{"formula": "cubic Ag1 Br6 In2 Sc1", "sg": "Fm-3m", "xc": "r²SCAN", "volume per atom [Å³ per atom]": 31.8}
{"formula": "orthorhombic C2 N2 Pt1", "sg": "Amm2", "xc": "r²SCAN", "volume per atom [Å³ per atom]": 18.0}